Computed values

Formula & Symmetry & Method & Unit-cell volume (Z = 1) [Å³] \\
\hline
NaCuI6 & P-1 & r2SCAN & 342.7 \\